DFT results

Calculations on Hf4Al3C6 (space group P63/mmc) with DFT-r2SCAN yield a R at λ = 450 nm of 36 %, a R at λ = 550 nm of 34 %, a R at λ = 633 nm of 25 % and a R at λ = 650 nm of 24 %.
Calculations on Rb$_{4}$PoO (space group Cmcm) with r²SCAN+rVV10 shifted to the HSE06 gap yield a refractive index in the long-wavelength limit of 1.96, an ε$_{∞}$ of 3.85, a 589 nm refractive index of 2.12, a Δn(λ → ∞) of 0.069, a Δn(589 nm) of 0.101 and a photon energy at which the direct absorption coefficient reaches 1 μm⁻¹ of 2.02 eV.